Computed values

ordered Hf0.75Ti0.25O2 (space group I-42m, #121) by DFT-r2SCAN => refractive indices for light polarised (across c) 2.278, refractive indices for light polarised (along c) 2.147
YCuSc4S8 (space group R3m) by DFT-r2SCAN => refractive indices for light polarised (across c) 2.664, refractive indices for light polarised (along c) 2.648
InLa3S6 (space group P2_12_12, #18) by DFT-r2SCAN => refractive indices for light polarised (along a) 2.621, refractive indices for light polarised (along b) 2.682, refractive indices for light polarised (along c) 2.615
ordered Mg0.5Zn0.5O (space group Pna2_1, #33) by DFT-r2SCAN => refractive indices for light polarised (along a) 1.835, refractive indices for light polarised (along b) 1.830, refractive indices for light polarised (along c) 1.851
ZrSeS (space group P3m1, #156) by r2SCAN and r2SCAN+rVV10 => refractive indices for light polarised (across c) 3.384, refractive indices for light polarised (along c) 2.374
ordered SnSe0.5S0.5 (space group Pmc2_1, #26) by r2SCAN and r2SCAN+rVV10 => refractive indices for light polarised (along a) 3.842, refractive indices for light polarised (along b) 3.590, refractive indices for light polarised (along c) 3.730
MoCa3N4 (space group Pmn2_1, #31) by DFT-r2SCAN => refractive indices for light polarised (along a) 2.245, refractive indices for light polarised (along b) 2.202, refractive indices for light polarised (along c) 2.238
Sn3SrSe4 (space group Pm, #6) by r2SCAN and r2SCAN+rVV10 => refractive indices for light polarised (at θ = 5° from z and φ = 180° from x) 3.380, refractive indices for light polarised (at θ = 85° from z and φ = 0° from x) 3.673, refractive indices for light polarised (along b) 3.886